1. Hf₂CoIn in C2/m: r²SCAN states at Fermi level with spin-orbit coupling 0.76 per eV per atom
2. Co₃IrTe₈ in C2/m: r2SCAN+rVV10 states at Fermi level with spin-orbit coupling 0.48 per eV per atom
3. W3Al4Ge2 in C2: r²SCAN states at Fermi level with spin-orbit coupling 0.29 per eV per atom
4. LaIrCu in Imma: r²SCAN states at Fermi level with spin-orbit coupling 0.43 per eV per atom, cohesive energy with spin-orbit coupling 5.20 eV/atom